Simulation summary

At the r²SCAN level, FeCu3Zn4 in P4/mmm shows a ⟨q_Bader⟩(Fe) of 0.12 e, a ⟨q_Bader⟩(Cu) of -0.15 e and a ⟨q_Bader⟩(Zn) of 0.08 e.